Simulation summary

Sr3Ge2N2 [P21/m]; HSE06+SOC; Seebeck coefficient α without doping (third most conductive axis, T = 300 K): -1 uV/K; Seebeck coefficient α without doping (third most conductive axis, T = 600 K): -2 uV/K; Seebeck coefficient α without doping (third most conductive axis, T = 900 K): -2 uV/K
lanthanum chromium arsenide (LaCrAs₂), (112̄0)-oriented slab, ~8 Å thick, indexed on the ordered crystal's axes, outermost La replaced by Y; r2SCAN; DOS within ~0.2 eV of EF: 0.376 states/eV per atom; DOS spin polarization near EF: 11.43 %; maximum local spin moment: 3.935 μ_B
Zr-Ni compound Zr₇Ni₃ [P6₃mc]; r2SCAN; ε1 at 633 nm: -3.9; absorptive part ε2 of the complex permittivity for 633 nm light: 22
benitoite-type BaTiSi₃O₉ (0001) covered by orthorhombic SrZnO₂ (100); r²SCAN+rVV10 with HSE06 band edges; valence band lineup (SrZnO₂ measured from BaTiSi₃O₉): 1.56 eV; conduction band lineup (SrZnO₂ measured from BaTiSi₃O₉): 0.35 eV
La-Co-Ru compound La₆Co₂Ru [C2/m]; r2SCAN; ε1 at 633 nm: 2.1; absorptive part ε2 of the complex permittivity for 633 nm light: 25
barium magnesium phosphide (Ba₂MgP₂) [Cmc2₁], free holes; HSE06+SOC; thermoelectric power at 300 K and a carrier density of 1e+18 cm⁻³: 464 uV/K; thermoelectric power at 300 K and a carrier density of 1e+19 cm⁻³: 271 uV/K; thermoelectric power at 300 K and a carrier density of 1e+20 cm⁻³: 118 uV/K; thermoelectric power at 300 K and a carrier density of 1e+21 cm⁻³: 61 uV/K
CsMo3Te3 [P63/m]; r²SCAN+rVV10; average Cs Bader charge: 0.77 e; average Mo Bader charge: 0.48 e; average Te Bader charge: -0.74 e
Ca-La-Cu compound CaLaCu₂ [P6₃/mmc]; r2SCAN; ε1 at 633 nm: -6.9; absorptive part ε2 of the complex permittivity for 633 nm light: 12